Computed values

- SrAgIn₅ in P4/mmm: r²SCAN ΔE_hull 60 meV atom⁻¹, atomization energy per atom 2.63 eV atom⁻¹, total density of states (TDOS) at EF 0.45 per eV per atom, band-structure Sommerfeld coefficient γ_band 7.42 mJ/(mol K²), density 6.95 g/cm3